r2SCAN run on Eu2MgNpO6 [P-1] finished: states at Fermi level with spin-orbit coupling = 0.95 per eV per atom
r2SCAN run on Fe2Pd5Au2 [C2/m] finished: bulk modulus = 171 GPa
MACE-MPA-0 (machine-learned potential) run on Co2PtCu4Al3 [P3m1], Cu-site Zn (site 4 of 4), 1 out of 12 finished: substitution energy = -0.26 eV
r2SCAN run on ScTc2O8Cl [P-3m1] finished: quadrupole coupling size (Tc) = 1.98 MHz, highest NQR line (Tc) = 0.330 MHz, field gradient Vzz (Cl) = 11.5 ×10²¹ V/m², field gradient's asymmetry (Cl) = 0.00, quadrupole coupling size (Cl) = 22.7 MHz, highest NQR line (Cl) = 11.3 MHz
r2SCAN with HSE06 band edges run on Ba2PtZrO6 [Fm-3m], antisite Pt on the Ba sublattice finished: transition level below conduction band (+1/0) = 2.46 eV
r2SCAN+rVV10 run on AgGaGeSe4 [I-4], for T = 300 K finished: lattice thermal conductivity (a) = 2.3 W/(m K), lattice thermal conductivity (b) = 2.3 W/(m K), lattice thermal conductivity (c) = 2.5 W/(m K)
r2SCAN+rVV10 run on rock-salt LaSe [Fm-3m], (1 1 1) slab, top layer a half layer of Se, then La finished: work function = 4.09 eV
r2SCAN with HSE06 band edges run on α-Ge3N4, interstitial N (remark: further charges may be stable) finished: zero phonon line (hole capture at charge -1) = 2.34 eV, relaxation energy (hole capture at charge -1) = 1.07 eV, mean phonon energy (hole capture at charge -1) = 71 meV, lower bound on the Huang Rhys factor (hole capture at charge -1) = 15.1, classical barrier to nonradiative capture (hole capture at charge -1) = 0.37 eV, emission peak if radiative (hole capture at charge -1) = 1.26 eV
r2SCAN run on MnFeSi [P-62m] finished: elastic constant (C11) = 301 GPa, elastic constant (C12) = 103 GPa, elastic constant (C13) = 135 GPa, elastic constant (C33) = 196 GPa, elastic constant (C44) = 114 GPa
PBEsol run on kesterite-type Cu2ZnSnSe4, at p = 4.5 GPa finished: lowest optical phonon at the zone centre (negative if imaginary) = 48.90 cm⁻¹, mean lattice thermal conductivity at 300 K = 6.443 W/(m K), lattice thermal conductivity across the c axis at 300 K = 6.400 W/(m K), lattice thermal conductivity along the c axis at 300 K = 6.530 W/(m K), mean lattice thermal conductivity at 300 K with a single isotope of each element = 6.564 W/(m K); vs observed: Cu2ZnSnSe4 (I-4) at ambient pressure: thermal conductivity 3.2 W/(m K)
r2SCAN run on Ba2Mg6CuZn [Fm-3m] finished: magnetisation = 0.082 T, spin polarisation at Fermi level = -3 %
r2SCAN+D3(BJ)-ATM run on CaSr3S4 [P4/mmm], (100) biaxial strain, ε = -1.5% finished: energy relative to the unstrained cell = 4.377 meV/atom, mean in-plane stress, positive in tension = -1.825 GPa